r²SCAN gives GaZrTe [P4/nmm, tetragonal] a formation energy per atom of -0.8 eV/atom.
HSE06 predicts that ScAu5 [F-43m] has a formation energy per atom of -0.3 eV/atom.
r²SCAN gives Ra4Mg4SbP3H4 [P3m1, trigonal] a formation energy per atom of -0.9 eV/atom.
LAK predicts that magnesium orthosilicate (Mg2SiO4) [P-3m1, trigonal] (remark: doubtful: it includes the strain energy of another functional's geometry) has a formation energy per atom of -3.1 eV/atom. Measurements on Mg2SiO4 (forsterite, Pnma) find a formation enthalpy of -2176.9 kJ/mol (298 K).
HSE06+D3 predicts that PbBi7O8Cl8 [Pmm2, orthorhombic] has a formation energy per atom of -1.3 eV/atom.
r²SCAN gives Ni3CdN [Pm-3m] a formation energy per atom of -0.1 eV/atom.
HSE06 predicts that Hg3Mg3Se5Te [P3m1, trigonal] has a formation energy per atom of -0.8 eV/atom.
r²SCAN gives Sc12PdIn3 [P4/mmm, tetragonal] a formation energy per atom of -0.3 eV/atom.